DFT results

## amorphous Al-Ta-Zr-O (cation ratio Al:Ta:Zr = 78:14:8)
r2SCAN+rVV10 results
remark: a learned potential made the glass
harmonic heat capacity (500 K): 0.701 J/(g K)
harmonic heat capacity (600 K): 0.735 J/(g K)

## PtGeO4 (C2/m)
r2SCAN+rVV10 results
rms displacement at 298 K (Pt, a): 0.085 Å
rms displacement at 298 K (Pt, b): 0.047 Å
rms displacement at 298 K (Pt, c): 0.046 Å
rms displacement at 298 K (Ge, a): 0.094 Å
rms displacement at 298 K (Ge, b): 0.053 Å
rms displacement at 298 K (Ge, c): 0.052 Å

## WVSi4 (#12)
r²SCAN results
remark: metallic, and in good metals electrons carry most of the heat
bulk over shear modulus: 1.20
longitudinal sound speed: 7.73 km/s
transverse sound speed: 4.86 km/s
mean sound speed: 5.35 km/s
Debye temperature: 677 K
minimum lattice thermal conductivity: 1.8 W/(m K)

## Zr2HfSc9 (#123)
r²SCAN results
elastic constant (C11): 86.9 GPa
elastic constant (C12): 45.2 GPa
elastic constant (C13): 53.3 GPa
elastic constant (C33): 83.7 GPa
elastic constant (C44): 37.7 GPa
elastic constant (C66): 44.7 GPa

## C3H6AuIN2S (P21/c)
r2SCAN+rVV10 results
nearest neighbours (N–H): 1.01 Å
nearest neighbours (C–H): 1.09 Å
nearest neighbours (C–N): 1.33 Å
nearest neighbours (C–S): 1.72 Å
nearest neighbours (Au–S): 2.31 Å
nearest neighbours (Au–I): 2.58 Å

## Cu2Y2O5 (100) surface (#62), CuO2-terminated, with CuO2 and Y4O2 beneath
r²SCAN results
outer atoms move out from slab middle (Cu): -0.30 Å
outer atoms move out from slab middle (O): -0.19 Å

## Er2Cs3Br9 (#167)
r2SCAN+rVV10 results
mean Bader basin volume (Cs): 38.8 Å³
mean Bader basin volume (Er): 15.1 Å³
mean Bader basin volume (Br): 39.0 Å³

## MoMg3N4 (#31), N self-interstitial, atomic chemical potentials pinned by the products of host decomposition
r2SCAN with HSE06 band edges results
remark: further charges may be stable
formation energy with Fermi level at valence band top (charge -3): 15.07 eV

## Rh3YP2 (#12)
r²SCAN results
permittivity at 633 nm (ε1): 5.7
permittivity at 633 nm (ε2): 24

## Sr2Sn(Se4)(OH)6·6H2O (#2)
r2SCAN+rVV10 results
elastic constant (C24): -2.3 GPa
elastic constant (C25): -2.4 GPa
elastic constant (C26): 0.3 GPa
elastic constant (C34): 0.6 GPa
elastic constant (C35): -3.6 GPa
elastic constant (C36): 2.0 GPa

## LaCoB3O7 (Cmme)
r2SCAN+U results
hole mass (along b): 2.2 m_e
hole mass (along c): 3.9 m_e
hole mass (along a): 30 m_e

## PdHf2Ge2 (#127), In dopant on a Ge site, 1 out of 12
GGA-PBEsol results
substitution energy: 1.57 eV

## BaCaSi (Pnma), at 300 K
r²SCAN results
frequency below which heat is carried (50%): 35 cm-1
frequency below which heat is carried (90%): 141 cm-1

## MnAg2GeTe4 (#121)
r2SCAN+rVV10 results
volume: 30.8 Å³/atom

## Zn2Te3O8 (#15)
r²SCAN results
hydrostatic bulk modulus: 45.7 GPa

## Co3Fr2S4 (#72)
r2SCAN+rVV10 results
energy above hull: 0.0 meV/atom
density: 5.61 g/cm³
formation energy with spin-orbit coupling: -0.826 eV/atom